Simulation summary

According to HSE06, K2UPuN4 (P2/m) has a calculated band-gap energy of 1.8 eV.
According to r2SCAN+SOC, hole-type charge carriers in La3SnO6 (R-3) (remark: The holes are so heavy that they may hop rather than move in bands, which the calculation assumes) has an absolute Seebeck coefficient S(T = 300 K) at doping level N = 1e+18 cm⁻³ of 736 μV/K, an absolute Seebeck coefficient S(T = 300 K) at doping level N = 1e+19 cm⁻³ of 538 μV/K, an absolute Seebeck coefficient S(T = 300 K) at doping level N = 1e+20 cm⁻³ of 339 μV/K and an absolute Seebeck coefficient S(T = 300 K) at doping level N = 1e+21 cm⁻³ of 132 μV/K.
At the HSE06 level, BiBO3 (R-3c) shows a calculated min. direct gap of 4.47 eV, a calculated band gap with SOC of 2.98 eV and a calculated Eg^dir (with SOC) of 2.98 eV.
According to r2SCAN shifted to the HSE06 gap, Cd2ClF3 (Cmcm) has an a-axis refractive index at 589 nm of 1.62, a n (E ∥ b, λ = 589 nm) of 1.71 and a refractive index at 589 nm for light polarized along c of 1.69.